GGA-PBEsol predicts that VFeRu2 [Fm-3m] has a magnetic moment per formula unit of 4.2 μB.

GGA-PBEsol gives AgInTe2 [I-42d] a magnetic moment per formula unit of 0.00 μB.

r²SCAN predicts that Ru2ThBaSi2 [Pmma] has a magnetic moment per formula unit of 0.00 μB.

HSE gives VZr2HfN4 [Pmm2] (remark: another spin order may be lower) a magnetic moment per formula unit of 2.18 μB.

r²SCAN predicts that W3Sc2N6 [P63/mcm] has a magnetic moment per formula unit of 0.00 μB.

r2SCAN+rVV10 gives VMn3Te8 [R-3m] a magnetic moment per formula unit of 10.78 μB.

r²SCAN predicts that SnPdRh [Pnma] has a magnetic moment per formula unit of 0.00 μB.

r2SCAN+rVV10 gives Sr2Te5 [Cmcm] a magnetic moment per formula unit of 0.00 μB.